DFT results

formula & space group & theory & energy above the hull (EAH) [meV per atom] & E$_{coh}$ [eV per atom] & DOS at E$_F$ [per eV per atom] & unenhanced Sommerfeld coefficient γ [mJ/(mol K²)] & density ρ [g/cc] & spin-orbit-corrected formation energy per atom [eV per atom] \\
\hline
Rb2YPaTe4 & P2/m & r2SCAN+rVV10 & 20 & 4.25 & 0.27 & 5.04 & 5.59 & -1.376 \\